We ran vdW-DF3-opt2 on ZrCo2P2 in P-3m1 and found that its conventional cell volume is 69.47 Å³ and its number of formula units Z is 1.

When KAgBr2 in P-3m1 is calculated with PBE+D3(BJ), the unit-cell volume (4 atoms) is 114.5 Å³.

When Fe3Co3B2Sb in P42/mcm is calculated with PBEsol, the conventional cell volume is 398.5 Å³, the number of formula units Z is 4 and the volume per atom is 11.07 Å³.

We ran PET-OMat-S (machine-learned potential) on Ag6InSn in Fm-3m and found that its unit-cell volume (Z = 4) is 614.7 Å³.

We ran r2SCAN on cubic antiperovskite K3OBr and found that its conventional cell volume (Z = 1) is 139.8 Å³.

We ran PBEsol on PbTiN2 in R-3m and found that its unit cell volume (hexagonal axes, 12 atoms) is 153.2 Å³.

We ran PBEsol on Ca4P2ClI in R-3m and found that its unit-cell volume (hexagonal axes) is 638.7 Å³ and its number of formula units Z is 3.

We ran MACE-MPA-0 (machine-learned potential) on BaSrAgBi in F-43m and found that its volume of the unit cell (16 atoms) is 578.0 Å³ and its volume per atom is 36.13 Å³.

We ran r2SCAN on Ca4Ni3Cu in Pmm2 and found that its conventional cell volume (8 atoms) is 177.5 Å³.

We ran r2SCAN on NbVB3 in Cmcm and found that its cell volume is 183.4 Å³, its number of formula units Z is 4 and its volume per atom is 9.170 Å³.

When BaSrMn2F12 in R-3m is calculated with r2SCAN, the cell volume (hexagonal axes) is 626.3 Å³, the number of formula units Z is 3 and the volume per atom is 13.05 Å³.

We ran r2SCAN on AgSi2As3 in Cc and found that its unit cell volume is 533.8 Å³ and its number of atoms in the cell is 24.

When Pt4O4SeS3 in P3m1 is calculated with rVV10, the volume of the conventional unit cell (Z = 1) is 181.1 Å³.

When monoclinic WP2 is calculated with PBEsol, the unit-cell volume (12 atoms) is 173.3 Å³.

We ran SevenNet-l3i5 (machine-learned potential) on TaNb3Ni4Pt4 in Pmm2 and found that its unit cell volume is 179.2 Å³, its number of formula units Z is 1 and its volume per atom is 14.93 Å³.

When Ga5Al3As8 in R3m is calculated with GFN1-xTB (tight binding), the conventional cell volume (hexagonal axes) is 1110 Å³, the number of formula units Z is 3 and the volume per atom is 23.12 Å³.